{"formula": "Ba2Cu3O6", "sg": "Fmmm", "xc": "DFT (r2SCAN)", "5d-projected local density of states at the Fermi level per eV per barium atom": 0.097, "3d-projected local density of states at the Fermi level per eV per copper atom": 0.72, "2p-projected local density of states at the Fermi level per eV per oxygen atom": 0.59}
{"formula": "tetragonal Ge2LaMg", "sg": "I4_1/amd", "xc": "DFT (r2SCAN)", "5d-projected local density of states at the Fermi level per eV per lanthanum atom": 0.33, "4f-projected local density of states at the Fermi level per eV per lanthanum atom": 0.096, "4s-projected local density of states at the Fermi level per eV per germanium atom": 0.029, "4p-projected local density of states at the Fermi level per eV per germanium atom": 0.18}
{"formula": "trigonal PtRh2Zn3", "sg": "P-3m1", "xc": "DFT (r2SCAN)", "4d-projected local density of states at the Fermi level per eV per rhodium atom": 0.62, "5d-projected local density of states at the Fermi level per eV per platinum atom": 0.21, "3d-projected local density of states at the Fermi level per eV per zinc atom": 0.015}
{"formula": "tetragonal Ca2Rh5Si2Zn", "sg": "P4/mbm", "xc": "DFT (r2SCAN)", "3d-projected local density of states at the Fermi level per eV per calcium atom": 0.15, "4d-projected local density of states at the Fermi level per eV per rhodium atom": 0.42, "3d-projected local density of states at the Fermi level per eV per zinc atom": 0.009, "3p-projected local density of states at the Fermi level per eV per silicon atom": 0.26}